compound & space group & system & theory & remark & result \\
\hline
double perovskite Ba$_{2}$MgMoO$_{6}$ & - & niobium atom occupying a molybdenum lattice site (NbMo) & HSE06 hybrid DFT & further charges may be stable & (+1/0) thermodynamic transition level above the valence band edge 0.49 eV; (+1/0) thermodynamic transition level below the conduction band edge 2.97 eV; (0/-1) thermodynamic transition level above the valence band edge 0.65 eV; (0/-1) thermodynamic transition level below the conduction band edge 2.81 eV \\
HfZrO4 & Pc & Al on Hf's site next to Sr on Hf's site, an ordered alloy & PBE0 & the host may rearrange around Al_Hf–Sr_Hf(-1) & (-1/-3) thermodynamic transition level above the valence band edge 2.25 eV \\
barium hexafluorotitanate & R-3m & tantalum atom occupying a titanium lattice site (TaTi) & HSE06 hybrid DFT & further charges may be stable & (+1/0) thermodynamic transition level above the valence band edge 6.05 eV; (+1/0) thermodynamic transition level below the conduction band edge 0.66 eV \\
Ag$_{2}$SiSe$_{3}$ & P2$_{1}$/c & interstitial silver (Ag$_{\mathrm{i}}$) & DD-RSH-CAM & - & (+1/0) thermodynamic transition level above the valence band edge 2.14 eV; (+1/0) thermodynamic transition level below the conduction band edge 0.02 eV \\
β-zinc pyrophosphate & - & sulfur atom occupying an oxygen lattice site (SO), site 8j at 0.22 0.15 0.22 & DD-RSH-CAM & - & (+2/0) thermodynamic transition level above the valence band edge 2.96 eV; (+2/0) thermodynamic transition level below the conduction band edge 5.29 eV; (0/-2) thermodynamic transition level above the valence band edge 6.77 eV; (0/-2) thermodynamic transition level below the conduction band edge 1.48 eV \\
Sr3Te2S & I4/mmm & F on S's site & HSE06 hybrid DFT & further charges may be stable & (+1/0) thermodynamic transition level above the valence band edge 2.35 eV; (+1/0) thermodynamic transition level below the conduction band edge 0.15 eV \\
zinc metagermanate ilmenite & - & interstitial germanium (Ge$_{\mathrm{i}}$) & r2SCAN with HSE06 band edges & further charges may be stable & (+4/+2) thermodynamic transition level above the valence band edge 3.08 eV; (+4/+2) thermodynamic transition level below the conduction band edge 1.34 eV; (+2/0) thermodynamic transition level above the valence band edge 4.31 eV; (+2/0) thermodynamic transition level below the conduction band edge 0.11 eV \\
CaCuSb & P63/mmc & Cu on Ca's site & HSE06 hybrid DFT & - & (0/-1) thermodynamic transition level above the valence band edge 0.00 eV; (0/-1) thermodynamic transition level below the conduction band edge 0.29 eV \\
Sr2MgWO6 & I4/m & Nb on W's site & HSE06 hybrid DFT & - & (+1/-1) thermodynamic transition level above the valence band edge 0.85 eV; (+1/-1) thermodynamic transition level below the conduction band edge 3.61 eV \\
Mg$_{3}$ZnSe$_{4}$ & P-43m & aluminum atom occupying a magnesium lattice site (AlMg) & HSE06 hybrid DFT & - & (+1/0) thermodynamic transition level above the valence band edge 3.20 eV; (+1/0) thermodynamic transition level below the conduction band edge 0.05 eV \\
palladium selenite & C2/m & interstitial palladium (Pd$_{\mathrm{i}}$) & r2SCAN+rVV10 with HSE06 band edges & - & (+2/+1) thermodynamic transition level above the valence band edge 0.01 eV; (+2/+1) thermodynamic transition level below the conduction band edge 2.19 eV; (+1/0) thermodynamic transition level above the valence band edge 1.06 eV; (+1/0) thermodynamic transition level below the conduction band edge 1.13 eV \\
hexagonal La2O3 & P-3m1 & F on O's site next to Ge on La's site & r2SCAN meta-GGA & - & (+2/0) thermodynamic transition level above the valence band edge 2.59 eV \\